Computed values

cubic CdSe (110)/InGaAs2 (112) [zincblende (110)], coincidence cell 2 was studied in r2SCAN+rVV10 with dielectric-dependent hybrid r2SCAN band edges (remark: not checked against measurements), where its VBO (CdSe relative to InGaAs2) equals -1.15 eV and its CBO (CdSe relative to InGaAs2) equals 0.02 eV.
CuAlSe2 (110)/CuInS2 (110), coincidence cell 2 was studied in r2SCAN+rVV10 with HSE06 band edges, where its VBO (CuAlSe2 relative to CuInS2) equals -0.01 eV.